r2SCAN+rVV10 run on amorphous Al21Si10Te69 oxide (remark: a learned potential made the glass; this method failed its lab check; its conductivities tend to be low) finished: Allen–Feldman κ at 100 K = 0.311 W/m·K, Allen–Feldman κ at 150 K = 0.404 W/m·K, Allen–Feldman κ at 200 K = 0.467 W/m·K, Allen–Feldman κ at 250 K = 0.512 W/m·K, Allen–Feldman κ at 400 K = 0.587 W/m·K, Allen–Feldman κ at 500 K = 0.611 W/m·K
r2SCAN+rVV10 run on a-Ge34Sb13Te23S30 (remark: a learned potential made the glass; this method failed its lab check; its conductivities tend to be low) finished: Allen–Feldman κ at 100 K = 0.159 W/m·K, Allen–Feldman κ at 150 K = 0.170 W/m·K, Allen–Feldman κ at 200 K = 0.175 W/m·K, Allen–Feldman κ at 250 K = 0.177 W/m·K, Allen–Feldman κ at 400 K = 0.180 W/m·K, Allen–Feldman κ at 500 K = 0.181 W/m·K
r2SCAN+rVV10 run on amorphous Zn54Ge30Mg9Ga7 oxide (remark: a learned potential made the glass; this method failed its lab check; its conductivities tend to be low) finished: Allen–Feldman κ at 100 K = 0.450 W/m·K, Allen–Feldman κ at 150 K = 0.581 W/m·K, Allen–Feldman κ at 200 K = 0.665 W/m·K, Allen–Feldman κ at 250 K = 0.722 W/m·K, Allen–Feldman κ at 400 K = 0.809 W/m·K, Allen–Feldman κ at 500 K = 0.835 W/m·K
r2SCAN+rVV10 run on amorphous Ti39Y35Zr26 oxide (remark: a learned potential made the glass; this method failed its lab check; its conductivities tend to be low) finished: Allen–Feldman κ at 100 K = 0.488 W/m·K, Allen–Feldman κ at 150 K = 0.690 W/m·K, Allen–Feldman κ at 200 K = 0.834 W/m·K, Allen–Feldman κ at 250 K = 0.936 W/m·K, Allen–Feldman κ at 400 K = 1.10 W/m·K, Allen–Feldman κ at 500 K = 1.15 W/m·K
r2SCAN+rVV10 run on a-Si17C65N11H7 (2.891 g/cc) (remark: a learned potential made the glass; the alloy has partly unmixed; this method failed its lab check; its conductivities tend to be low) finished: Allen–Feldman κ at 100 K = 0.449 W/m·K, Allen–Feldman κ at 150 K = 0.779 W/m·K, Allen–Feldman κ at 200 K = 1.07 W/m·K, Allen–Feldman κ at 250 K = 1.30 W/m·K, Allen–Feldman κ at 400 K = 1.74 W/m·K, Allen–Feldman κ at 500 K = 1.90 W/m·K
r2SCAN+rVV10 run on a-Ge36As16Te31Se17 (remark: a learned potential made the glass; this method failed its lab check; its conductivities tend to be low) finished: Allen–Feldman κ at 600 K = 0.156 W/m·K
r2SCAN+rVV10 run on a-Si0.72Mg0.28O0.86N0.573 (remark: a learned potential made the glass; this method failed its lab check; its conductivities tend to be low) finished: Allen–Feldman κ at 600 K = 1.42 W/m·K
r2SCAN+rVV10 run on amorphous 68.2HfO2-17.6Ta2O5-14.1SiO2 (mol%) (remark: a learned potential made the glass; this method failed its lab check; its conductivities tend to be low) finished: Allen–Feldman κ at 600 K = 0.836 W/m·K
r2SCAN+rVV10 run on amorphous 49.5HfO2-40.7ZrO2-9.9Sc2O3 (mol%) (remark: a learned potential made the glass; this method failed its lab check; its conductivities tend to be low) finished: Allen–Feldman κ at 100 K = 0.439 W/m·K, Allen–Feldman κ at 150 K = 0.630 W/m·K, Allen–Feldman κ at 200 K = 0.773 W/m·K, Allen–Feldman κ at 250 K = 0.874 W/m·K, Allen–Feldman κ at 400 K = 1.03 W/m·K, Allen–Feldman κ at 500 K = 1.08 W/m·K
r2SCAN+rVV10 run on a-Ge7Sb25Te68 (remark: a learned potential made the glass; this method failed its lab check; its conductivities tend to be low) finished: Allen–Feldman κ at 600 K = 0.157 W/m·K
r2SCAN+rVV10 run on amorphous 43.3Ta2O5-42.5HfO2-14.2Al2O3 (mol%) (remark: a learned potential made the glass; this method failed its lab check; its conductivities tend to be low) finished: Allen–Feldman κ at 100 K = 0.358 W/m·K, Allen–Feldman κ at 150 K = 0.490 W/m·K, Allen–Feldman κ at 200 K = 0.589 W/m·K, Allen–Feldman κ at 250 K = 0.664 W/m·K, Allen–Feldman κ at 400 K = 0.793 W/m·K, Allen–Feldman κ at 500 K = 0.837 W/m·K
r2SCAN+rVV10 run on amorphous Si46Te54 (remark: a learned potential made the glass; this method failed its lab check; its conductivities tend to be low) finished: Allen–Feldman κ at 600 K = 0.143 W/m·K